DFT results

At the r2SCAN level, Ag2HgGeSe3Te (Cm) shows a unit-cell volume (16 atoms) of 445.5 Å³.
According to PBE, W2MoO9 (Cmmm) has a unit cell volume (24 atoms) of 368.2 Å³.
At the r2SCAN level, Ta2Co (I4/mcm) shows a unit cell volume of 183.6 Å³, a number of formula units Z of 4 and a volume per atom of 15.30 Å³.
According to PBE, TiNb2N3 (P-6m2) has a unit cell volume of 63.42 Å³ and a number of formula units Z of 1.
According to r2SCAN, GeCO4 (I-4) has a volume of the conventional unit cell of 131.9 Å³ and a number of formula units Z of 2.
At the SG4 level, Fr2HfCl6 (P-3m1) shows a cell volume of 293.1 Å³ and a number of atoms in the cell of 9.
At the r2SCAN level, Ta2Nb2Pd (Fmmm) shows a unit cell volume (20 atoms) of 346.8 Å³ and a volume per atom of 17.34 Å³.
At the PBEsol level, Hg4S2TeSe (P-4m2) shows a cell volume of 456.6 Å³, a number of formula units Z of 2 and a volume per atom of 28.54 Å³.
According to LDA, NbPtS2Se2 (C2/m) has a unit-cell volume (12 atoms) of 238.4 Å³.
According to PET-OMat-S (machine-learned potential), Ta5Mo (P4/mmm) has a unit-cell volume (Z = 1) of 106.7 Å³.
According to vdW-DF2, HfSn2PtSe8 (P2/m) has a unit cell volume (12 atoms) of 342.4 Å³.
At the HSE06 level, Ti2Au2AlIn (P-4m2) shows a unit cell volume of 117.1 Å³, a number of formula units Z of 1 and a volume per atom of 19.52 Å³.
At the r²SCAN+rVV10 level, Cu2Te2I (Immm) shows a cell volume (Z = 2) of 257.1 Å³.
According to revPBE+D3(BJ), Au (Fm-3m) has a cell volume V of 67.62 Å³ and a number of atoms in the cell of 4.
At the HSE06+D3 level, C10H9N3 (P-1) shows a unit cell volume of 440.6 Å³ and a number of atoms in the cell of 44.
At the HSE06 level, Cs2PoI6 (Fm-3m) shows a unit-cell volume of 1766 Å³ and a number of atoms in the cell of 36.